## FeAlF6 (space group P-31c), neutral Al vacancy, 48-atom cell
PBEsol results
cell spin magnetic moment: 27 Bohr magnetons
maximum site-projected spin moment: 3.466 Bohr magnetons

## Gd<sub>2</sub>Si<sub>2</sub>O<sub>7</sub> (space group C2/m), neutral vacant O site (site 3 of 3), simulation box of 33 atoms
TASK results
cell spin magnetic moment: 42 Bohr magnetons
maximum site-projected spin moment: 6.751 Bohr magnetons

## Ba<sub>2</sub>UMnO<sub>6</sub> (space group Fm-3m), neutral Mn on the U site, simulation box of 40 atoms
r²SCAN results
cell spin magnetic moment: 21 Bohr magnetons
maximum site-projected spin moment: 4.234 Bohr magnetons

## inverse spinel CuGa2O4 (space group Imma), Si substituting for Ga (4-fold site), 1 in 8
PBEsol+SOC results
cell spin magnetic moment: 2.996 Bohr magnetons
maximum site-projected spin moment: 0.527 Bohr magnetons
magnitude of the largest atomic orbital magnetic moment: 0.102 Bohr magnetons

## BaLa<sub>2</sub>O<sub>4</sub> (space group Fd-3m), Hf at the La position, 1 out of 8
PBEsol results
remark: doubtful
cell spin magnetic moment: 0.112 Bohr magnetons
maximum site-projected spin moment: 0.009 Bohr magnetons

## Na2NbVS4 (space group P-6m2), neutral S-on-Na antisite, 32-atom cell
r²SCAN results
remark: doubtful
cell spin magnetic moment: 0.058 Bohr magnetons
maximum site-projected spin moment: 1.322 Bohr magnetons

## Ba<sub>2</sub>Ag<sub>5</sub>BiS<sub>6</sub> (space group C2/m), As at the S position (next to 3 Ag, 2 Ba and 1 Bi), 8.33% As substitution
r²SCAN results
remark: doubtful
cell spin magnetic moment: 0.333 Bohr magnetons
maximum site-projected spin moment: 0.101 Bohr magnetons

## Rb<sub>2</sub>ZnTe<sub>2</sub> (space group Ibam), As at the Te position, 1 out of 12
r2SCAN+rVV10 results
cell spin magnetic moment: 1 Bohr magnetons
maximum site-projected spin moment: 0.424 Bohr magnetons

## BaW2O6 (space group C2/m), V substituting for W, 1 in 8
optB88-vdW results
cell spin magnetic moment: 1 Bohr magnetons
maximum site-projected spin moment: 0.810 Bohr magnetons

## wolframite-type ScNbO<sub>4</sub> (space group P2/c), Re at the Nb position, 1 out of 4
r²SCAN results
cell spin magnetic moment: 2 Bohr magnetons
maximum site-projected spin moment: 1.023 Bohr magnetons

## LiRhGa<sub>2</sub> (space group Fm-3m), Fe at the Rh position, 1 out of 8
HISS results
remark: doubtful
cell spin magnetic moment: 2.416 Bohr magnetons

## BaH<sub>2</sub>I<sub>2</sub>O<sub>7</sub> (space group C2/c), Br at the O position (site 4 of 4), 1 out of 14
PBEsol results
remark: doubtful
cell spin magnetic moment: 0.500 Bohr magnetons
maximum site-projected spin moment: 0.068 Bohr magnetons